Sn4Po3Te (Pm-3m) by DFT-r2SCAN => theoretical density 7.50 g/cm3, formation energy with respect to competing phases 6 meV/atom, cohesive energy of the solid 2.89 eV/atom, DOS(E_F) 0.01 per eV per atom
ε-FeSi, spin polarisation off by DFT-r2SCAN => theoretical density 6.53 g/cm3, cohesive energy of the solid 4.94 eV/atom [lab value: FeSi (P213): density 6.16 g/cm³ (X-ray)]
Sr₂MnTiO₆ (Fm-3m) by DFT-r2SCAN => theoretical density 5.46 g/cm3, cohesive energy of the solid 5.90 eV/atom
NaGaS2 (I4/mcm) by DFT-r2SCAN => theoretical density 3.23 g/cm3, formation energy with respect to competing phases 39 meV/atom, cohesive energy of the solid 3.55 eV/atom
Dy₂TeO₆ (P321) by DFT-r2SCAN => theoretical density 7.44 g/cm3, formation energy with respect to competing phases 17 meV/atom
Rb₂Mn₂Co₂H₁₃ (Cm) by DFT-r2SCAN => theoretical density 3.78 g/cm3, cohesive energy of the solid 2.61 eV/atom
rock-salt NaBr (Fm-3m), -1% [001] uniaxial strain by DFT-r2SCAN => theoretical density 3.296 g/cm3, average distance from each atom to its closest neighbor 2.936 angstrom, minimum distance from Na to its nearest neighbors 2.936 angstrom, maximum distance from Na to its first-shell neighbors 2.971 angstrom, average lateral strain 0.165 % [lab value: unstrained NaBr (Fm-3m): density 3.2 g/cm³ (single crystal, 293 K)]
ilmenite-type LiTaO₃ by DFT-PBE => theoretical density 6.78 g/cm3, formation energy with respect to competing phases 37 meV/atom, cohesive energy of the solid 6.49 eV/atom [lab value: LiTaO3 (trigonal, R3c): density 7.45 g/cm³ (single crystal, 298 K)]